DFT results

PBE+U gives orthorhombic Sr₂Mn₃CuO₆ in Fmmm, No. 69 (remark: another spin order may be lower) a magnetic moment of 10.00 μB/formula unit. r2SCAN+rVV10 predicts that zinc-blende CoSe has a net moment per formula unit of 0.00 μB. DFT-r2SCAN predicts that La2Pd6Sb in R-3m has a magnetic moment per formula unit of 0.00 μB. DFT-r2SCAN predicts that tetragonal Sc₂InSn in P4/mmm, No. 123 has a magnetic moment of 0.00 μB per formula unit.